trigonal SiTe2(0001) on tetragonal AlGaAs2(112) [zincblende (110)], coincidence cell 3 was studied in r2SCAN+rVV10 (remark: this method failed a lab check: work of separation), where its work of separation (WoS) equals 0.204 J/m^2.
AgNO3 in #161 was studied in r²SCAN, where its G equals 8 GPa and its modulus of elasticity equals 22 GPa.
Within r2SCAN+rVV10, RbKCdCl4 in #107 is found to have a ΔH_f of -1.93 eV atom⁻¹.
ZnTiN2 in #156 was studied in GGA-PBEsol, where its hole effective mass (harmonic mean over directions) equals 0.405 m₀, its Voigt–Reuss–Hill shear modulus equals 58.01 GPa, its Young's modulus E in the Hill approximation equals 159.6 GPa, its C11 equals 304.8 GPa and its C12 equals 215.5 GPa.